Simulation summary

Compound; Symmetry; Theory; Result
SnCr2Nb6; No. 44; GGA-PBEsol; "volume of the unit cell 296.4 Å³; number of formula units Z 2"
Fe4Li11N8; No. 5; r²SCAN; volume of the conventional unit cell (Z = 2) 431.5 Å³
Cu2CdGeSe4; Fmm2; SevenNet-l3i5 (machine-learned potential); "unit cell volume 764.8 Å³; number of atoms in the cell 32; volume per atom 23.90 Å³"
2H-VTe2; -; HSE06+D3(BJ); cell volume V (6 atoms) 140.8 Å³
MnCoNa2O4; No. 119; GGA-PBEsol; "cell volume 154.6 Å³; number of atoms in the cell 16"
InFe6Ta; No. 123; PET-OMat-S (machine-learned potential); "unit cell volume 107.0 Å³; number of formula units Z 1"
Ga3PAsSb; No. 156; RPBE; unit cell volume (Z = 1) 156.3 Å³
TaZn2Ga; P4/mmm; r²SCAN; "cell volume V 59.36 Å³; number of atoms in the cell 4"